Crystal  Symmetry  Case  Theory  Result
MnPF  P-1  -  r2SCAN  principal EFG component Vzz at the Mn site 2.80 ×10²¹ V/m²; EFG asymmetry parameter η at the Mn site 0.14; Mn quadrupolar coupling constant CQ (absolute value) 22.3 MHz; highest ν_NQR(Mn) 6.67 MHz; principal EFG component Vzz at the P site 9.65 ×10²¹ V/m²; EFG asymmetry parameter η at the P site 0.49
LiYS2  I41/amd  -  PBEsol  lowest ω_opt(Γ) (< 0 if imaginary) 105.6 1/cm
C16H12NiO12  P-1  -  r²SCAN+rVV10  convex hull distance ΔE_hull 132 meV/atom; cohesive energy 5.31 eV atom⁻¹; ρ_calc 2.08 g/cm^3
Ga4BaO7  P63/m  -  r2SCAN  highest longitudinal-optic (LO) polar mode frequency 818 1/cm
Nb5N6  P63/mcm  dilute limit of Au doping  PBEsol  E_sol(Au) 3.81 eV; ΔH_sol(Au) at saturation 3.81 eV; misfit volume of Au 8.1 Å³
ZnScLa2O  P4/mmm  -  r2SCAN  magnetic moment per atom 0.17 μB per atom
Ga4ZnPt3Ca2  P-4m2  -  r2SCAN  Ca 3d partial density of states at the Fermi level per eV per Ca atom 0.40; Pt 5d partial density of states at the Fermi level per eV per Pt atom 0.29; Zn 3d partial density of states at the Fermi level per eV per Zn atom 0.015; Ga 4s partial density of states at the Fermi level per eV per Ga atom 0.058; Ga 4p partial density of states at the Fermi level per eV per Ga atom 0.52
Al3Rh4Mn  I4/mmm  -  r2SCAN  N(EF) 0.15 per eV per atom
PaInMg2O6  R3  -  r²SCAN + spin-orbit coupling  spin splitting of the valence band 44 meV; linear spin-splitting coefficient for holes 0.31 eV Å; spin splitting of the conduction band 10 meV; conduction-band spin-splitting constant α 0.06 eV Å
La5SrSe8  I-4  -  r²SCAN+rVV10  formation energy -2.35 eV atom⁻¹
HfPtZn  P-62m  -  r2SCAN  N(EF) 0.50 per eV per atom
ZnMg14Si  Amm2  -  r2SCAN  reflectance (λ = 450 nm) 88 %; reflectance (λ = 550 nm) 87 %; reflectance (λ = 633 nm) 86 %; reflectance (λ = 650 nm) 86 %